First-principles data

Task: estimate the DFT-r2SCAN result for Ca2Ni3GaSi4 (space group P-4m2).
Answer: elastic constant (C11) 198 GPa, elastic constant (C12) 48.0 GPa, elastic constant (C13) 86.2 GPa, elastic constant (C33) 185 GPa, elastic constant (C44) 65.1 GPa and elastic constant (C66) 42.4 GPa

Task: estimate the DFT-r2SCAN result for Ta3Nb4W4 (space group C2/m).
Answer: bulk modulus 229 GPa